{"formula": "AgSc2AsSe2", "sg": "I-4m2", "xc": "PET-OMAD-S (machine-learned potential)", "cell volume per atom [Å3/atom]": 27}
{"formula": "15R-ZnS", "sg": "R3m", "case": "at 300 K", "xc": "r2SCAN", "cutoff frequency for 50% of the phonon heat transport [1/cm]": 50, "cutoff frequency for 90% of the phonon heat transport [1/cm]": 96}
{"formula": "La3Au2N", "sg": "Cmcm", "xc": "r2SCAN", "La 5d PDOS at EF (states/eV/La atom)": 0.72, "La 4f PDOS at EF (states/eV/La atom)": 0.082, "Au 5d PDOS at EF (states/eV/Au atom)": 0.048, "N 2p PDOS at EF (states/eV/N atom)": 0.091}
{"formula": "MnGaTaO6", "sg": "P4_2nm", "case": "at 300 K", "xc": "r2SCAN+U", "cubic anharmonicity of the forces at classical thermal amplitudes as a percentage of the harmonic term": 13, "percentage contribution of four-phonon processes to the scattering of heat-carrying phonons": 4, "tunnelling contribution as a percentage of thermal conductivity": 4}
{"formula": "SrCa2SnSe4", "sg": "P2/m", "xc": "r2SCAN+rVV10", "hole effective mass mh* at 16° from the (001) normal [m_e]": 0.41, "mh* along b [m_e]": 1.1, "effective hole mass along a direction 16° from the a axis [m_e]": 3.6}
{"formula": "CdSnP2 chalcopyrite", "xc": "the RPA on formation and cohesion (on r2SCAN's orbitals)", "E_coh (RPA) [eV atom⁻¹]": 2.92}
{"formula": "LaPt2In5", "sg": "Immm", "xc": "r2SCAN", "ΔEf [eV atom⁻¹]": -0.7}
{"formula": "CuGaSiTe4", "sg": "I-4", "case": "on the lattice of CuInSiTe4", "xc": "r2SCAN", "ΘD (elastic) [K]": 202.1}
{"formula": "MgZnMoO4", "sg": "Imma", "xc": "r2SCAN+U shifted to the HSE06 gap", "refractive index at 589 nm for light polarized along a": 2.16, "nb(589 nm)": 2.16, "refractive index at 589 nm for light polarized along c": 2.56}
{"formula": "NaAu3ZrTe4", "sg": "P-42m", "case": "-2.4% biaxial strain in the (100) plane", "xc": "r2SCAN+SOC", "calculated minimum vertical band gap [eV]": 1.019}
{"formula": "SnCu", "sg": "P6/mmm", "xc": "HSE06", "remark": "doubtful: it includes the strain energy of another functional's geometry", "energy relative to the P63/mmc phase [meV/atom]": 75.76}
{"formula": "Mn2Ni4SiGe", "sg": "P4/mmm", "xc": "PBEsol", "transverse wave speed cT in a polycrystalline solid [km s⁻¹]": 2.120, "ΘD (elastic) [K]": 318.4}
{"formula": "Zr4Ni", "sg": "I4/mmm", "xc": "r2SCAN", "11 component of the elastic stiffness tensor in Voigt notation [GPa]": 178, "12 component of the elastic stiffness tensor in Voigt notation [GPa]": 62.8, "13 component of the elastic stiffness tensor in Voigt notation [GPa]": 84.6, "33 component of the elastic stiffness tensor in Voigt notation [GPa]": 130, "44 component of the elastic stiffness tensor in Voigt notation [GPa]": 47.0, "66 component of the elastic stiffness tensor in Voigt notation [GPa]": 27.2}
{"formula": "L12 TiPd3(100) surface", "case": "terminated by half a plane of Pd over TiPd", "xc": "r2SCAN", "displacement of surface palladium atoms away from the middle of the slab [angstrom]": -0.26}
{"formula": "Li2ZnSiTe4", "sg": "I-4", "xc": "r2SCAN+rVV10", "electric field gradient Vzz at Zn [×10²¹ V/m²]": 0.27, "ηQ(Zn)": 0.00, "magnitude of CQ(Zn) [MHz]": 0.808, "position of the highest-frequency peak in the zinc NQR spectrum [MHz]": 0.242, "electric field gradient Vzz at Si [×10²¹ V/m²]": 0.21, "ηQ(Si)": 0.00}
{"formula": "Rb4Ce3US8", "sg": "R-3m", "xc": "r2SCAN+rVV10", "opposite-spin valence band edge below the VBM [eV]": 2.57, "opposite-spin conduction band edge above the CBM [eV]": 0.26}
{"formula": "KFe2(HSeO3)(SeO3)3", "sg": "P2", "xc": "r2SCAN+U shifted to the HSE06 gap", "direct absorption onset at α = 1 μm⁻¹ [eV]": 3.50, "calculated energy difference ΔE (absorption onset minus band gap) [eV]": 0.06, "direct absorption onset at α = 10 μm⁻¹ [eV]": 3.82, "direct absorption coefficient at 589 nm [per μm]": 0.00, "theoretical maximum power conversion efficiency of a 0.5 μm thick solar cell from direct absorption [%]": 1.3}
{"formula": "GaAl7Sb8", "sg": "P3m1", "xc": "PET-OMAD-S (machine-learned potential)", "elastic tensor component C44 [GPa]": 22.82, "Hill-averaged Poisson ratio": 0.278, "Vickers hardness (empirical model) [GPa]": 4.017, "aggregate compressional wave velocity VP [km s⁻¹]": 4.434, "transverse wave speed cT in a polycrystalline solid [km s⁻¹]": 2.458, "ΘD (elastic) [K]": 265.2}
{"formula": "YIrSn2", "sg": "Cmcm", "xc": "r2SCAN", "cell volume per atom [Å3/atom]": 22}
{"formula": "InAlTe3", "sg": "Cc", "case": "Si on the Al site (Si_Al)", "xc": "r2SCAN+rVV10 with HSE06 band edges", "number of unpaired electrons (q = +1)": 0.00, "number of unpaired electrons (q = 0)": 1, "number of unpaired electrons (q = -1)": 0.00}
{"formula": "CsHSi2O5", "sg": "Pnma", "case": "hole-type charge carriers", "xc": "HSE06+SOC", "remark": "The holes are so heavy that they may hop rather than move in bands, which the calculation assumes", "(PF/τ)_max (300 K) [×10¹⁰ W/(m K² s)]": 8.3}
{"formula": "Ti3CrTe8", "sg": "R-3m", "case": "neutral Te vacancy (next to 1 Cr and 2 Ti), 24-atom cell", "xc": "HSE12s", "net spin magnetization integrated over the cell [μB]": 6.502, "largest atomic spin magnetic moment [μB]": 3.779}
{"formula": "Sc3Se2", "sg": "Pnma", "xc": "r2SCAN", "minimum scandium–selenium bond distance d_min [angstrom]": 2.70}
{"formula": "BaPbZr2O6", "sg": "R3", "xc": "r2SCAN", "ρ [g/cm^3]": 7.01, "E_compound − E_competing phases [meV/atom]": 23, "cohesion energy [eV atom⁻¹]": 6.48}